DFT results

beta-barium hexafluorozirconate by DFT-r2SCAN -> size of the Zr NMR quadrupolar coupling CQ 35.3 MHz, position of the highest-frequency peak in the zirconium NQR spectrum 10.0 MHz
Sr₂BiGaO₅ (strontium bismuth gallium oxide) [Cmc2₁] by DFT-r2SCAN -> size of the Ga NMR quadrupolar coupling CQ 12.1 MHz, position of the highest-frequency peak in the gallium NQR spectrum 6.09 MHz
GdCuSnSe3 [Cmcm] by DFT-r2SCAN -> size of the Cu NMR quadrupolar coupling CQ 4.98 MHz, position of the highest-frequency peak in the copper NQR spectrum 2.49 MHz, main component Vzz of the EFG tensor at Sn -3.94 ×10²¹ V/m², tin electric field gradient (EFG) asymmetry parameter 0.09
NdRuAsO [P4/nmm] by DFT-r2SCAN -> size of the As NMR quadrupolar coupling CQ 44.2 MHz, position of the highest-frequency peak in the arsenic NQR spectrum 22.1 MHz, main component Vzz of the EFG tensor at O 0.46 ×10²¹ V/m², oxygen electric field gradient (EFG) asymmetry parameter 0.00, size of the O NMR quadrupolar coupling CQ 0.287 MHz, position of the highest-frequency peak in the oxygen NQR spectrum 0.086 MHz